Computed values

r2SCAN meta-GGA run on tetragonal BeSn4O2(BO3)2 (space group P-4, tetragonal) finished: calculated Kane parameter E_p for the transition across the lowest direct bandgap = 2.79 eV
r2SCAN meta-GGA run on monoclinic Sr3Sn2GeTe6 (space group Pm, monoclinic), gap: HSE06, wavelength: 589, thickness: 500 finished: calculated Kane parameter E_p for the transition across the lowest direct bandgap = 2.31 eV
r2SCAN+rVV10 run on orthorhombic Ca2GeS4 (space group Pnma, orthorhombic) finished: calculated Kane parameter E_p for the transition across the lowest direct bandgap = 0.05 eV
r2SCAN+rVV10 run on monoclinic Ag3I5 (space group C2, monoclinic) finished: calculated Kane parameter E_p for the transition across the lowest direct bandgap = 1.46 eV
r2SCAN+rVV10 run on Ca2Cd2P2Te (space group R-3m) finished: calculated Kane parameter E_p for the transition across the lowest direct bandgap = 0.00 eV, calculated energy of the absorption threshold above the fundamental gap = 0.22 eV
r2SCAN meta-GGA run on KPd2Se3 (space group R-3m) finished: calculated Kane parameter E_p for the transition across the lowest direct bandgap = 0.48 eV
r2SCAN meta-GGA run on K4HgAs2 (space group R-3m) finished: calculated Kane parameter E_p for the transition across the lowest direct bandgap = 0.00 eV
r2SCAN+rVV10 run on monoclinic Ba(N3)Cl (space group P21/m, monoclinic), gap: HSE06, wavelength: 589, thickness: 500 finished: calculated Kane parameter E_p for the transition across the lowest direct bandgap = 1.26 eV
r2SCAN+rVV10 run on cubic K3OBr (space group Pm-3m, cubic) finished: calculated Kane parameter E_p for the transition across the lowest direct bandgap = 0.74 eV, calculated energy of the absorption threshold above the fundamental gap = 0.08 eV
r2SCAN meta-GGA run on monoclinic Rb2PbMgBr6 (space group C2/m, monoclinic), gap: HSE06, wavelength: 589, thickness: 500 finished: calculated Kane parameter E_p for the transition across the lowest direct bandgap = 1.70 eV
r2SCAN+rVV10 run on tetragonal TcO3F (space group P-421m, tetragonal) finished: calculated Kane parameter E_p for the transition across the lowest direct bandgap = 0.00 eV
r2SCAN meta-GGA run on KAgO (space group I4/mmm) finished: calculated Kane parameter E_p for the transition across the lowest direct bandgap = 0.00 eV
r2SCAN meta-GGA run on rhombohedral InSiTe3 (space group R-3, rhombohedral) finished: calculated Kane parameter E_p for the transition across the lowest direct bandgap = 0.09 eV
r2SCAN+rVV10 run on Ag2TiOF4 (space group Pnma) finished: calculated Kane parameter E_p for the transition across the lowest direct bandgap = 0.26 eV
r2SCAN meta-GGA run on inverse spinel MgIn2S4 (space group Imma, orthorhombic), gap: G0W0, wavelength: 450, thickness: 500 finished: calculated Kane parameter E_p for the transition across the lowest direct bandgap = 1.98 eV
r2SCAN+rVV10 run on trigonal CaZn2N2 (space group P-3m1, trigonal) finished: calculated Kane parameter E_p for the transition across the lowest direct bandgap = 4.23 eV